Calculations on orthorhombic K2Rh5B4 (Fmmm) with DFT (r2SCAN) yield a unit-cell volume (44 atoms) of 633.6 Å³ and a volume per atom of 14.40 Å³.

With r²SCAN+rVV10, we obtain for tetragonal La10Te19 (P42/n) a unit cell volume (58 atoms) of 1890 Å³.

Calculations on tetragonal NbCrPt6 (P4/mmm) with DFT (r2SCAN) yield a unit cell volume of 122.5 Å³ and a number of atoms in the cell of 8.

With vdW-DF2, we obtain for tetragonal Mg2SSe (P-4m2) a volume of the conventional unit cell of 104.9 Å³, a number of formula units Z of 1 and a volume per atom of 26.22 Å³.

Calculations on tetragonal Ca2MoInN (P4/mmm) with mBEEF (remark: doubtful: the cell isn't fully relaxed) yield a conventional cell volume of 103.9 Å³, a number of atoms in the cell of 5 and a volume per atom of 20.77 Å³.

With DFT (r2SCAN), we obtain for hexagonal Ba3Sr3As4P2 (P-62m) a unit cell volume of 393.4 Å³ and a number of formula units Z of 1.

With SevenNet-l3i5 (machine-learned potential), we obtain for rhombohedral Ru3Ge4 (R-3m) a unit cell volume (hexagonal axes, Z = 3) of 342.4 Å³.

With r²SCAN+rVV10, we obtain for cubic BaWO3 (Pm-3m) a volume of the unit cell of 65.95 Å³ and a number of formula units Z of 1.

With DFT (r2SCAN), we obtain for trigonal Co3C2 (P-3m1) a volume of the conventional unit cell (40 atoms) of 416.0 Å³.

Calculations on Ga2NP (P3m1) with DFT (PBE) yield a conventional cell volume (4 atoms) of 64.51 Å³.

With r²SCAN+rVV10, we obtain for orthorhombic TaOF3 (Cmcm) a volume of the conventional unit cell (20 atoms) of 255.8 Å³.

Calculations on rhombohedral HfGe2N4 (R3m) with PET-MAD-S 1.6 (machine-learned potential) yield a volume of the conventional unit cell (hexagonal axes, 42 atoms) of 465.6 Å³.

With DFT (PBEsol), we obtain for tetragonal RbKHg2F6 (P4/mmm) a cell volume V of 186.3 Å³ and a number of formula units Z of 1.

Calculations on PtGa2SnO6 (R3) with DFT (r2SCAN) yield a volume of the conventional unit cell (hexagonal axes, Z = 3) of 336.0 Å³.

With r²SCAN+U+rVV10, we obtain for monoclinic MnGa2I4Br4 (C2/m) a unit cell volume of 783.0 Å³ and a number of atoms in the cell of 22.

Calculations on SrNi12B6 (R-3m) with DFT (r2SCAN) yield a cell volume V (hexagonal axes, 57 atoms) of 578.0 Å³ and a volume per atom of 10.14 Å³.

Calculations on Cs2AcBiTe4 (P2/m) with DFT (PBEsol) yield a cell volume of 338.1 Å³, a number of formula units Z of 1 and a volume per atom of 42.26 Å³.

With DFT-LDA, we obtain for triclinic TlTeH (P-1) a volume of the unit cell of 159.7 Å³, a number of formula units Z of 2 and a volume per atom of 26.61 Å³.

With DFT (r2SCAN), we obtain for hexagonal HgZnSSe (P63mc) a volume of the unit cell of 194.9 Å³, a number of atoms in the cell of 8 and a volume per atom of 24.36 Å³.

Calculations on tetragonal NaLaZr2O6 (I-42m) with DFT (PBE) yield a volume of the conventional unit cell of 276.0 Å³ and a number of atoms in the cell of 20.

Calculations on tetragonal BaPbHfZrO6 (I-4) with DFT (PBEsol) yield a cell volume V of 283.5 Å³, a number of atoms in the cell of 20 and a volume per atom of 14.18 Å³.

Calculations on trigonal Sn2Pt3S5Se5 (P3m1) with rev-vdW-DF2 yield a unit-cell volume (15 atoms) of 322.8 Å³.

With r²SCAN+U, we obtain for monoclinic Ti11IrO24 (C2) a conventional cell volume (Z = 2) of 831.6 Å³.

With r²SCAN+rVV10, we obtain for monoclinic Ge2TiF8 (C2/m) a unit cell volume (Z = 2) of 312.3 Å³ and a volume per atom of 14.19 Å³.